Crystal & Symmetry & Method & Result \\
\hline
Cu$_{2}$GaAl$_{2}$ & No. 164 & r²SCAN & cell volume (5 atoms) 72.96 Å³; volume per atom 14.59 Å³ \\
Ta$_{2}$W$_{5}$ & No. 12 & GGA-PBEsol & cell volume (14 atoms) 226.3 Å³ \\
AgCuSc$_{2}$S$_{4}$ & No. 121 & r²SCAN & cell volume 357.5 Å³; number of formula units Z 2; volume per atom 22.34 Å³ \\
IrAgRuAl$_{9}$ & No. 99 & MACE-MPA-0 (machine-learned potential) & cell volume 179.0 Å³; number of formula units Z 1 \\
CoAl$_{7}$ & No. 10 & EAM (force field) & cell volume 128.5 Å³; number of atoms in the cell 8 \\
Nb$_{2}$PtAl$_{3}$ & No. 166 & HSE & cell volume (hexagonal axes) 279.7 Å³; number of formula units Z 3 \\
LaAl$_{3}$ (lanthanum trialuminide) & No. 194 & GGA-PBEsol & cell volume 191.8 Å³; number of atoms in the cell 8 \\
sodium lanthanum cerium selenide Na₄La₃CeSe₈ & R-3m & r²SCAN+rVV10 & cell volume (hexagonal axes) 1338 Å³; number of atoms in the cell 48 \\
Mg$_{4}$STe$_{3}$ & No. 115 & GGA-PBEsol & cell volume 241.5 Å³; number of formula units Z 1 \\
Sr$_{5}$Cr$_{3}$O$_{12}$F & No. 4 & r²SCAN+U & cell volume 638.0 Å³; number of atoms in the cell 42 \\
Mg2AgInSe4 & I-42m & PET-OMat-S+D3(BJ) (machine-learned potential) & cell volume (Z = 2) 427.8 Å³; volume per atom 26.74 Å³ \\
Be3MgS2Se2 & R3m & PET-OMat-S (machine-learned potential) & cell volume (hexagonal axes, 24 atoms) 430.4 Å³ \\
Ru$_{2}$PtNi & No. 99 & GGA-PBEsol & cell volume (Z = 1) 52.32 Å³; volume per atom 13.08 Å³ \\
LaAgO$_{3}$ & No. 167 & r²SCAN & cell volume (hexagonal axes) 404.4 Å³; number of atoms in the cell 30 \\
Nb$_{6}$TaZn & No. 139 & HSEsol & cell volume (16 atoms) 275.1 Å³; volume per atom 17.19 Å³ \\
Ta$_{5}$Ir$_{31}$Pd$_{4}$ & No. 187 & r²SCAN & cell volume (Z = 1) 583.6 Å³; volume per atom 14.59 Å³ \\
Mg$_{2}$CdZnO$_{4}$ & No. 111 & PBEsol+U & cell volume 102.7 Å³; number of atoms in the cell 8; volume per atom 12.84 Å³ \\
CaBi2Te2S2 & R-3m & rev-vdW-DF2 & cell volume (hexagonal axes, 21 atoms) 622.9 Å³ \\
Y$_{3}$Mn$_{3}$Te$_{8}$ & No. 166 & GGA-PBE & cell volume (hexagonal axes, 42 atoms) 1375 Å³; volume per atom 32.73 Å³ \\
MoRh$_{5}$ & No. 8 & GGA-PBEsol & cell volume 167.5 Å³; number of atoms in the cell 12 \\
LiAlPb$_{2}$O$_{6}$ & No. 146 & GGA-PBEsol & cell volume (hexagonal axes, Z = 3) 344.3 Å³; volume per atom 11.48 Å³ \\
NbCoPtSi$_{2}$ & No. 119 & GGA-PBEsol & cell volume (Z = 2) 138.3 Å³ \\
K$_{2}$MgGeS$_{4}$ & No. 121 & GGA-PBEsol & cell volume (Z = 2) 369.3 Å³ \\
La$_{2}$Fe$_{3}$Sn$_{5}$ & No. 128 & r²SCAN & cell volume 914.4 Å³; number of atoms in the cell 40; volume per atom 22.86 Å³ \\
CsPbAs & P63mc & r²SCAN+rVV10 & cell volume (6 atoms) 222.6 Å³; volume per atom 37.10 Å³ \\
A15 Ta$_{3}$Pt & - & MACE-MPA-0 (machine-learned potential) & cell volume 136.7 Å³; number of formula units Z 2 \\
InSnS$_{3}$ & No. 162 & r²SCAN+D3(BJ) & cell volume (10 atoms) 245.6 Å³; volume per atom 24.56 Å³ \\
CaYCdIn & No. 216 & r²SCAN & cell volume 431.0 Å³; number of formula units Z 4 \\
CaBiO2I & Cmcm & r²SCAN+rVV10 & cell volume (20 atoms) 424.0 Å³ \\
CsNaCd$_{2}$P$_{2}$ & No. 164 & PET-OMat-S (machine-learned potential) & cell volume 169.7 Å³; number of formula units Z 1 \\
In2GaAl3P6 & P31m & PET-OMat-S+D3(BJ) (machine-learned potential) & cell volume (12 atoms) 262.2 Å³; volume per atom 21.85 Å³ \\
BaCaP & No. 129 & mBEEF & cell volume (6 atoms) 185.1 Å³ \\